Calculations on the N interstitial in tetragonal SiO$_{2}$ (silicon dioxide) (I$\bar{4}$2d) with r2SCAN yield a M$_{tot}$(host cell + one N atom) − M$_{tot}$(host cell) of 1 Bohr magnetons.